InI (Cmcm, orthorhombic), p-type transport by r²SCAN + SOC => 900 K Seebeck coefficient when doped to 1e+18 carriers per cubic centimeter 591 uV/K, 900 K Seebeck coefficient when doped to 1e+19 carriers per cubic centimeter 396 uV/K, 900 K Seebeck coefficient when doped to 1e+20 carriers per cubic centimeter 211 uV/K, 900 K Seebeck coefficient when doped to 1e+21 carriers per cubic centimeter 76 uV/K